- LiNaCsBr$_3$ in Cmcm: DFT-HSE06 calculated band gap 5.77 eV